Computed values

Compound & Space group & Method & Remark & Total spin moment per formula unit [μB] \\
\hline
orthorhombic Ti3AgAu2Al3 & Cmcm, #63 & DFT-r2SCAN & - & 0.59 \\
orthorhombic CuMnOSe & Pmmn, #59 & DFT-r2SCAN & the magnetic order is undecided & 0.00 \\
tetragonal Nb4Si3P5 & P-42m, #111 & DFT-r2SCAN & - & 0.00 \\
rhombohedral K2FeRuO6 & R3m, #160 & DFT-PBEsol & another spin order may be lower & 1.28 \\